r2SCAN, Reuss's bound at 300 K run on AlSbO₄ in P2/c, monoclinic finished: B_R (300 K, r2SCAN) = 212.6 GPa
r2SCAN, Reuss's bound at 300 K run on TiAuGa₂ in P4/mmm, tetragonal finished: B_R (300 K, r2SCAN) = 123.1 GPa